Calculated properties

HSE06, as a correction to r2SCAN+rVV10 predicts that the (0001) surface of Ca2In(OH)S3 [R-3m] has a surface ionisation energy by HSE06 at the most stable face of 7.54 eV and a surface electron affinity by HSE06 of 4.49 eV.